Crystal, Space group, Method, Result
monoclinic Cd2Zn4STe2Se3, Cm, r2SCAN, volume of the unit cell 625.1 Å³; number of atoms in the cell 24
cubic KBaSb, F-43m, PBEsol, volume of the unit cell 539.1 Å³; number of atoms in the cell 12
scheelite-type NaLaMo2O8, I-4, r2SCAN, volume of the unit cell (24 atoms) 331.4 Å³
triclinic Ru3As7P5, P1, PBEsol, volume of the unit cell 259.5 Å³; number of formula units Z 1
4H(a)-tantalum(IV) selenide, -, rev-vdW-DF2, volume of the unit cell (Z = 4) 263.8 Å³
CoAuO2, P63/mmc, r2SCAN+U, volume of the unit cell 87.84 Å³; number of atoms in the cell 8; volume per atom 10.98 Å³
monoclinic Bi11Sc12AsO48, C2, r2SCANh, volume of the unit cell 1768 Å³; number of atoms in the cell 144
trigonal Ni8H, P-3m1, r2SCAN, volume of the unit cell (9 atoms) 86.49 Å³
orthorhombic BaInZnGa2, F222, r2SCAN, volume of the unit cell 474.4 Å³; number of atoms in the cell 20
tetragonal HfZr2NbO8, I-42m, PET-OMat-S (machine-learned potential), volume of the unit cell (Z = 2) 271.8 Å³
TaRh5, P-62m, PET-MAD-S 1.6 (machine-learned potential), volume of the unit cell 85.54 Å³; number of formula units Z 1; volume per atom 14.26 Å³
orthorhombic Ga2RuO6, Pbcn, r2SCAN, volume of the unit cell (36 atoms) 368.6 Å³